triclinic Ag₁₆Cu₈PdO₄(PO₄)₇ [P1], (101̄) facet
functional: r2SCAN meta-GGA
remark: perhaps lowered by a distortion
surface energy: 0.44 J/m²

triclinic C₁₅H₁₄N₂O₂S [P1̄]
functional: r2SCAN+rVV10
energy above hull: 201 meV/atom
cohesive energy: 5.03 eV/atom
density: 1.43 g/cm³

tetragonal YCo₄Al₈ [I4/mmm]
functional: r2SCAN meta-GGA
largest atomic moment: 1.11 μB
magnetisation: 0.00 T
size of the spin polarisation at Fermi level: 0.00 %
lead of parallel spins over the best other order: -6 meV per magnetic atom

orthorhombic SrRh₂Ga₂ [Fddd], holes in the valence band
functional: HSE06 + spin-orbit coupling
highest power factor over relaxation time (300 K): 47 ×10¹⁰ W/(m K² s)
highest power factor over relaxation time (600 K): 100 ×10¹⁰ W/(m K² s)
highest power factor over relaxation time (900 K): 130 ×10¹⁰ W/(m K² s)